SrMg2As2 [P-3m1, No. 164]
functional: r2SCAN+rVV10
gap slope with pressure: -16.7 meV/GPa
calculated gap slope with log volume: 0.89 eV
calculated least direct gap slope with log volume: -5.08 eV
hydrostatic bulk modulus: 53.5 GPa